DFT results

DD-RSH-CAM gives a scandium interstitial (Sc_i) in yttrium scandate (Ibca) (remark: further charges may be stable) a zero phonon line (hole capture at charge +2) of 5.30 eV, a relaxation energy (hole capture at charge +2) of 0.98 eV, a mean phonon energy (hole capture at charge +2) of 66 meV, a lower bound on the Huang Rhys factor (hole capture at charge +2) of 14.9, a classical barrier to nonradiative capture (hole capture at charge +2) of 4.74 eV and an emission peak if radiative (hole capture at charge +2) of 4.31 eV. hybrid DFT (HSE06) predicts that a chromium interstitial (Cr_i) in magnesium oxide has a zero phonon line (electron capture at charge +3) of 3.77 eV, a relaxation energy (electron capture at charge +3) of 1.80 eV, an emission peak if radiative (electron capture at charge +3) of 1.97 eV and an emission width at 300 K (electron capture at charge +3) of 0.91 eV. r²SCAN with HSE06 band edges gives Si on Al's site in La3BeAlS7 (P63) (remark: further charges may be stable) a zero phonon line (hole capture at charge -1) of 1.73 eV, a relaxation energy (hole capture at charge -1) of 0.65 eV, a mean phonon energy (hole capture at charge -1) of 32 meV, a lower bound on the Huang Rhys factor (hole capture at charge -1) of 20.4, a classical barrier to nonradiative capture (hole capture at charge -1) of 0.45 eV and an emission peak if radiative (hole capture at charge -1) of 1.08 eV. r²SCAN with HSE06 band edges gives P on Si's site in stannite Cu2ZnSiS4 (I-42m) a zero phonon line (hole capture at charge 0) of 1.54 eV, a relaxation energy (hole capture at charge 0) of 0.47 eV, a mean phonon energy (hole capture at charge 0) of 33 meV, a lower bound on the Huang Rhys factor (hole capture at charge 0) of 14.2, a classical barrier to nonradiative capture (hole capture at charge 0) of 0.61 eV and an emission peak if radiative (hole capture at charge 0) of 1.07 eV. r²SCAN with HSE06 band edges predicts that lanthanum substituting for calcium (La_Ca) in tricalcium aluminate (I4/mmm) (site 4e at 0 0 0.18) has a zero phonon line (hole capture at charge 0) of 3.55 eV, a relaxation energy (hole capture at charge 0) of 1.41 eV, a mean phonon energy (hole capture at charge 0) of 71 meV, a lower bound on the Huang Rhys factor (hole capture at charge 0) of 19.7 and an emission peak if radiative (hole capture at charge 0) of 2.15 eV. r²SCAN+rVV10 with HSE06 band edges gives a sulfur vacancy (V_S) in YPSe3S (P-1) (remark: further charges may be stable) a zero phonon line (electron capture at charge +1) of 1.37 eV, a relaxation energy (electron capture at charge +1) of 0.45 eV, an emission peak if radiative (electron capture at charge +1) of 0.92 eV and an emission width at 300 K (electron capture at charge +1) of 0.39 eV. r²SCAN with HSE06 band edges predicts that a lithium vacancy (V_Li) in LiNbO3-type lithium tantalate (remark: further charges may be stable) has a zero phonon line (electron capture at charge 0) of 4.43 eV, a relaxation energy (electron capture at charge 0) of 1.43 eV, a mean phonon energy (electron capture at charge 0) of 53 meV, a lower bound on the Huang Rhys factor (electron capture at charge 0) of 27.1, a classical barrier to nonradiative capture (electron capture at charge 0) of 1.56 eV and an emission peak if radiative (electron capture at charge 0) of 3.00 eV. r²SCAN with HSE06 band edges predicts that nitrogen substituting for oxygen (N_O) in Rh2O3(II)-type gallium oxide (site 8d at 0.15 0.39 0.4) (remark: further charges may be stable) has a zero phonon line (hole capture at charge -1) of 2.32 eV, a relaxation energy (hole capture at charge -1) of 1.11 eV, a mean phonon energy (hole capture at charge -1) of 48 meV, a lower bound on the Huang Rhys factor (hole capture at charge -1) of 23.2, a classical barrier to nonradiative capture (hole capture at charge -1) of 0.33 eV and an emission peak if radiative (hole capture at charge -1) of 1.21 eV. r²SCAN+rVV10 with HSE06 band edges predicts that aluminum substituting for beryllium (Al_Be) in alpha-beryllium chloride has a zero phonon line (hole capture at charge 0) of 4.85 eV, a relaxation energy (hole capture at charge 0) of 1.65 eV, a mean phonon energy (hole capture at charge 0) of 31 meV, a lower bound on the Huang Rhys factor (hole capture at charge 0) of 53.9, a classical barrier to nonradiative capture (hole capture at charge 0) of 1.55 eV and an emission peak if radiative (hole capture at charge 0) of 3.20 eV. hybrid DFT (HSE06) gives antisite gallium on the phosphorus sublattice (Ga_P) in gallium phosphide a zero phonon line (electron capture at charge 0) of 1.32 eV, a relaxation energy (electron capture at charge 0) of 0.35 eV, a mean phonon energy (electron capture at charge 0) of 30 meV, a lower bound on the Huang Rhys factor (electron capture at charge 0) of 11.7, a classical barrier to nonradiative capture (electron capture at charge 0) of 0.68 eV and an emission peak if radiative (electron capture at charge 0) of 0.97 eV. r²SCAN with HSE06 band edges gives phosphorus substituting for carbon (P_C) in boron carbide (Cm) (site 2a at 0.2 0 0.99) a zero phonon line (hole capture at charge -1) of 2.91 eV, a relaxation energy (hole capture at charge -1) of 0.76 eV, a mean phonon energy (hole capture at charge -1) of 68 meV, a lower bound on the Huang Rhys factor (hole capture at charge -1) of 11.2, a classical barrier to nonradiative capture (hole capture at charge -1) of 1.52 eV and an emission peak if radiative (hole capture at charge -1) of 2.15 eV. r²SCAN with HSE06 band edges predicts that a sulfur interstitial (S_i) in NdSF (P4/nmm) has a zero phonon line (electron capture at charge +1) of 1.45 eV, a relaxation energy (electron capture at charge +1) of 0.56 eV, a mean phonon energy (electron capture at charge +1) of 33 meV, a lower bound on the Huang Rhys factor (electron capture at charge +1) of 16.9, a classical barrier to nonradiative capture (electron capture at charge +1) of 0.35 eV and an emission peak if radiative (electron capture at charge +1) of 0.89 eV. r²SCAN+rVV10 with HSE06 band edges predicts that a beryllium interstitial (Be_i) in zinc beryllium telluride (ZnBeTe2) (Pmn2_1) has a zero phonon line (electron capture at charge +2) of 1.33 eV, a relaxation energy (electron capture at charge +2) of 0.30 eV, an emission peak if radiative (electron capture at charge +2) of 1.03 eV and an emission width at 300 K (electron capture at charge +2) of 0.29 eV. r²SCAN+rVV10 with HSE06 band edges predicts that Mg on Cu's site in Cu6NbVTe8 (P-42m) (site 2f at 0.5 0 0.5) has a zero phonon line (hole capture at charge -1) of 0.85 eV, a relaxation energy (hole capture at charge -1) of 0.05 eV, an emission peak if radiative (hole capture at charge -1) of 0.80 eV and an emission width at 300 K (hole capture at charge -1) of 0.12 eV. r²SCAN with HSE06 band edges predicts that aluminum substituting for carbon (Al_C) in Si2(CN2)N2 (Aea2) has a zero phonon line (electron capture at charge 0) of 3.42 eV, a relaxation energy (electron capture at charge 0) of 0.81 eV, a mean phonon energy (electron capture at charge 0) of 83 meV, a classical barrier to nonradiative capture (electron capture at charge 0) of 2.12 eV, an emission peak if radiative (electron capture at charge 0) of 2.61 eV and an emission width at 300 K (electron capture at charge 0) of 0.63 eV. r²SCAN with HSE06 band edges gives Pt on the Sm site in BaSm₂PtO₅ (P4/mbm, tetragonal) a zero phonon line (hole capture at charge -2) of 2.23 eV, a relaxation energy (hole capture at charge -2) of 0.81 eV, a mean phonon energy (hole capture at charge -2) of 40 meV, a classical barrier to nonradiative capture (hole capture at charge -2) of 0.62 eV, an emission peak if radiative (hole capture at charge -2) of 1.42 eV and an emission width at 300 K (hole capture at charge -2) of 0.53 eV.